{"formula": "In6GaAlAs8", "sg": "#6", "xc": "PET-OMAD-S (machine-learned potential)", "unit-cell volume [Å³]": 430.1, "number of atoms in the cell": 16}
{"formula": "BaAg2Ga", "sg": "#166", "xc": "MACE-MPA-0 (machine-learned potential)", "unit-cell volume (hexagonal axes) [Å³]": 329.1, "number of formula units Z": 3}
{"formula": "hcp Fe", "sg": "P63/mmc", "xc": "LDA", "unit-cell volume (2 atoms) [Å³]": 19.13}
{"formula": "BaPtCdGa2", "sg": "#119", "xc": "PET-OMat-S (machine-learned potential)", "unit-cell volume [Å³]": 237.6, "number of atoms in the cell": 10}
{"formula": "La4ScPd15", "sg": "#123", "xc": "r²SCAN", "unit-cell volume (Z = 1) [Å³]": 359.2}
{"formula": "ZrGe", "sg": "#194", "xc": "rSCAN", "unit-cell volume (Z = 2) [Å³]": 80.92}
{"formula": "TiMoSe4", "sg": "Cmm2", "xc": "r2SCAN+rVV10", "unit-cell volume (12 atoms) [Å³]": 258.4}
{"formula": "Al5BP6", "sg": "#12", "xc": "SevenNet-0 (machine-learned potential)", "unit-cell volume (24 atoms) [Å³]": 368.0, "volume per atom [Å³]": 15.33}
{"formula": "Bi2MnO3F3", "sg": "#7", "xc": "r2SCAN+rVV10", "unit-cell volume [Å³]": 239.2, "number of formula units Z": 2}
{"formula": "MgB2S4", "sg": "I4/m", "xc": "HSE", "unit-cell volume (14 atoms) [Å³]": 245.1}
{"formula": "LiSn2O3(OH)3", "sg": "#31", "xc": "r2SCAN+rVV10", "unit-cell volume (Z = 2) [Å³]": 216.0, "volume per atom [Å³]": 9.000}
{"formula": "NiFe2", "sg": "#225", "xc": "r²SCAN", "unit-cell volume (Z = 4) [Å³]": 165.1, "volume per atom [Å³]": 13.76}